DFT results

crystal  space group  functional  result
SrCuF4  I4/mcm  r²SCAN  unit cell volume (Z = 4) 339.4 Å³
Ti₄Cr₃C₂N₅  R3m  r²SCAN  unit cell volume (hexagonal axes) 396.2 Å³; number of formula units Z 3; volume per atom 9.433 Å³
AgVCl₅  C2/c  HSE  unit cell volume 1113 Å³; number of formula units Z 4
Cs4Pd2TeSe3  Pm  GGA-PBEsol  unit cell volume (10 atoms) 327.1 Å³
gallium phosphide  R3̄m  GFN1-xTB (tight binding)  unit cell volume (hexagonal axes) 282.7 Å³; number of formula units Z 6; volume per atom 23.56 Å³
MnGaAl2  I4/mmm  GGA-PBEsol  unit cell volume (Z = 2) 110.0 Å³
IrPt₃Zn₄  I4/mmm  r²SCAN  unit cell volume (16 atoms) 222.6 Å³; volume per atom 13.91 Å³
CsYMgCl₆  P312  r²SCAN  unit cell volume (Z = 1) 306.0 Å³
LiScMo₃O₈  P3m1  r²SCAN  unit cell volume 140.5 Å³; number of atoms in the cell 13
Co₄Rh₅Be₃  P4/mmm  r²SCAN  unit cell volume (Z = 1) 136.7 Å³
HfTiZnGa  I4̄m2  GGA-PBEsol  unit cell volume 129.8 Å³; number of atoms in the cell 8; volume per atom 16.23 Å³
Ta₂MoB₆  R3̄m  rSCAN  unit cell volume (hexagonal axes, Z = 3) 243.6 Å³; volume per atom 9.023 Å³
Fe₂Ni₃Ge  P3̄m1  CHGNet 0.3.0 (machine-learned potential)  unit cell volume 140.0 Å³; number of atoms in the cell 12
double perovskite barium magnesium tungstate  Fm3̄m  optB88-vdW  unit cell volume (Z = 4) 544.0 Å³; volume per atom 13.60 Å³
RbLi₂InBr₄Cl₂  P1̄  r²SCAN  unit cell volume 311.6 Å³; number of formula units Z 1
antifluorite potassium telluride  -  vdW-DF-cx  unit cell volume (Z = 4) 543.6 Å³; volume per atom 45.30 Å³
ScInN₂  P4/mmm  LAK  unit cell volume 49.47 Å³; number of formula units Z 1
LaAgZn₂  R3̄m  GGA-PBEsol  unit cell volume (hexagonal axes) 251.5 Å³; number of formula units Z 3
LiTaO3  Cmmm  r²SCAN  unit cell volume (Z = 4) 256.1 Å³
TiTa₃Co₈  P4̄m2  GGA-PBEsol  unit cell volume 144.8 Å³; number of atoms in the cell 12
MgGa2Se2Te2  P1  r2SCAN+D4  unit cell volume 199.9 Å³; number of atoms in the cell 7
Ba2In  Pnma  GGA-PBEsol  unit cell volume (Z = 4) 495.4 Å³
InGaS3  P63/mmc  r²SCAN  unit cell volume 211.5 Å³; number of atoms in the cell 10
AgCd  P4/mmm  GGA-PBE  unit cell volume (2 atoms) 38.86 Å³
Sr2PdAs2  C2/m  r2SCAN+rVV10  unit cell volume (Z = 4) 509.4 Å³
Li3PaI2Cl6  C2/m  r2SCAN+rVV10  unit cell volume (24 atoms) 649.0 Å³
MoGeSi  P4/mmm  GGA-PBEsol  unit cell volume 84.41 Å³; number of atoms in the cell 6
NpGe₃  Pm3̄m  r²SCAN  unit cell volume (Z = 1) 76.92 Å³; volume per atom 19.23 Å³
Mn2Co3PtNi2  Pmm2  GGA-PBEsol  unit cell volume (Z = 1) 88.92 Å³
ordered Mg₀.₅Zn₀.₃₇₅Cd₀.₁₂₅S  P1  HSE  unit cell volume 351.2 Å³; number of atoms in the cell 16; volume per atom 21.95 Å³
Na₃Cd₂RhO₆  C2/m  r²SCAN  unit cell volume 292.8 Å³; number of atoms in the cell 24
Ta₂Nb₁₀RhAu₃  Pmmm  r²SCAN  unit cell volume (Z = 1) 281.1 Å³